* monoclinic Cl₈HgV₄ (C2/m, #12): r2SCAN+U splitting between the top valence band and the next same-spin band 0.30 eV
* orthorhombic LiNNi (Pmc2₁, #26): r2SCAN meta-GGA splitting between the top valence band and the next same-spin band 0.47 eV
* FrCuCm2S4 (Cmcm): r2SCAN+rVV10 splitting between the top valence band and the next same-spin band 0.00 eV
* orthorhombic GdRbS₃Zn (Cmcm, #63): r2SCAN+rVV10 splitting between the top valence band and the next same-spin band 0.00 eV
* triclinic Ag₂Cl₈KMn (P1̄, #2): r2SCAN+U+rVV10 splitting between the top valence band and the next same-spin band 0.11 eV
* tetragonal F₈LaLi₂Pu (I4̄, #82): r2SCAN meta-GGA splitting between the top valence band and the next same-spin band 0.32 eV
* rhombohedral Br₆CsPu (R3̄m, #166): r2SCAN+rVV10 splitting between the top valence band and the next same-spin band 0.34 eV
* rhombohedral B₄Fe₃O₁₂Sm (R32, #155): r2SCAN+U splitting between the top valence band and the next same-spin band 0.18 eV
* CsHgNiCl6 (C2): r2SCAN+U+rVV10 splitting between the top valence band and the next same-spin band 0.01 eV